First-principles data

PET-OMat-S (machine-learned potential) predicts that Ti2FeCu9 in P4/mmm has an elastic stiffness coefficient c$_{44}$ of 60.33 GPa, a Voigt-Reuss-Hill Poisson ratio ν$_{VRH}$ of 0.390, a longitudinal sound velocity v$_{l}$ (polycrystalline) of 4.815 km/s, a transverse wave speed c$_{T}$ in a polycrystalline solid of 2.048 km/s and a Debye temperature (elastic) of 294.5 K.
PET-OMat-S (machine-learned potential) predicts that Ti$_{4}$WCu$_{3}$ in P4/mmm, #123 has an elastic stiffness coefficient c$_{44}$ of 55.21 GPa, a Voigt-Reuss-Hill Poisson ratio ν$_{VRH}$ of 0.360, a longitudinal sound velocity v$_{l}$ (polycrystalline) of 4.838 km/s, a transverse wave speed c$_{T}$ in a polycrystalline solid of 2.264 km/s and a Debye temperature (elastic) of 307.6 K.
MACE-MPA-0 (machine-learned potential) predicts that Cd$_{2}$BeSSe$_{2}$ in P3m1, #156 has an elastic stiffness coefficient c$_{44}$ of 10.53 GPa, a Voigt-Reuss-Hill Poisson ratio ν$_{VRH}$ of 0.358, a longitudinal sound velocity v$_{l}$ (polycrystalline) of 3.883 km/s, a transverse wave speed c$_{T}$ in a polycrystalline solid of 1.824 km/s and a Debye temperature (elastic) of 211.1 K.
PET-OMat-S (machine-learned potential) predicts that LaHfAu$_{2}$Ga$_{2}$ in P$\bar{6}$m2, #187 has an elastic stiffness coefficient c$_{44}$ of 36.45 GPa, a Voigt-Reuss-Hill Poisson ratio ν$_{VRH}$ of 0.299, a longitudinal sound velocity v$_{l}$ (polycrystalline) of 3.695 km/s, a transverse wave speed c$_{T}$ in a polycrystalline solid of 1.978 km/s and a Debye temperature (elastic) of 237.7 K.
SevenNet-0 (machine-learned potential) gives Rb$_{4}$SnP$_{2}$ in R$\bar{3}$m, #166 an elastic stiffness coefficient c$_{44}$ of 3.74 GPa, a Voigt-Reuss-Hill Poisson ratio ν$_{VRH}$ of 0.332, a longitudinal sound velocity v$_{l}$ (polycrystalline) of 2.483 km/s, a transverse wave speed c$_{T}$ in a polycrystalline solid of 1.244 km/s and a Debye temperature (elastic) of 120.0 K.
PET-OMAD-S (machine-learned potential) gives HfTaZnGa in I-4m2 an elastic stiffness coefficient c$_{44}$ of 104.1 GPa, a Voigt-Reuss-Hill Poisson ratio ν$_{VRH}$ of 0.306, a longitudinal sound velocity v$_{l}$ (polycrystalline) of 4.260 km/s, a transverse wave speed c$_{T}$ in a polycrystalline solid of 2.251 km/s and a Debye temperature (elastic) of 294.0 K.
PBEsol gives CuAu-ordered InGaSb$_{2}$ an elastic stiffness coefficient c$_{44}$ of 31.43 GPa, a Voigt-Reuss-Hill Poisson ratio ν$_{VRH}$ of 0.278, a hardness (Vickers, empirical estimate) of 3.683 GPa, a longitudinal sound velocity v$_{l}$ (polycrystalline) of 3.749 km/s, a transverse wave speed c$_{T}$ in a polycrystalline solid of 2.080 km/s and a Debye temperature (elastic) of 218.4 K.
MACE-MPA-0 (machine-learned potential) gives Rb$_{2}$SrMgBi$_{2}$ in P$\bar{4}$m2, #115 an elastic stiffness coefficient c$_{44}$ of 6.62 GPa, a Voigt-Reuss-Hill Poisson ratio ν$_{VRH}$ of 0.271, a longitudinal sound velocity v$_{l}$ (polycrystalline) of 2.460 km/s, a transverse wave speed c$_{T}$ in a polycrystalline solid of 1.379 km/s and a Debye temperature (elastic) of 131.9 K.
PET-OMat-S (machine-learned potential) gives TiMoPbC in P6$_{3}$mc, #186 an elastic stiffness coefficient c$_{44}$ of 50.04 GPa, a Voigt-Reuss-Hill Poisson ratio ν$_{VRH}$ of 0.304, a longitudinal sound velocity v$_{l}$ (polycrystalline) of 4.525 km/s, a transverse wave speed c$_{T}$ in a polycrystalline solid of 2.401 km/s and a Debye temperature (elastic) of 319.0 K.
PET-MAD-S 1.6 (machine-learned potential) gives AlGeO$_{3}$ in P$\bar{3}$1m, #162 an elastic stiffness coefficient c$_{44}$ of 41.61 GPa, a Voigt-Reuss-Hill Poisson ratio ν$_{VRH}$ of 0.277, a longitudinal sound velocity v$_{l}$ (polycrystalline) of 7.379 km/s, a transverse wave speed c$_{T}$ in a polycrystalline solid of 4.101 km/s and a Debye temperature (elastic) of 599.1 K.
PET-OMat-S (machine-learned potential) predicts that ScNbCo2 in P4/mmm has an elastic stiffness coefficient c$_{44}$ of 60.18 GPa, a Voigt-Reuss-Hill Poisson ratio ν$_{VRH}$ of 0.283, a longitudinal sound velocity v$_{l}$ (polycrystalline) of 5.362 km/s, a transverse wave speed c$_{T}$ in a polycrystalline solid of 2.951 km/s and a Debye temperature (elastic) of 395.2 K.
PET-OMAD-S (machine-learned potential) gives tungsten digermanide in P6$_{2}$22, #180 an elastic stiffness coefficient c$_{44}$ of 108.8 GPa, a Voigt-Reuss-Hill Poisson ratio ν$_{VRH}$ of 0.255, a longitudinal sound velocity v$_{l}$ (polycrystalline) of 5.223 km/s, a transverse wave speed c$_{T}$ in a polycrystalline solid of 2.994 km/s and a Debye temperature (elastic) of 402.5 K.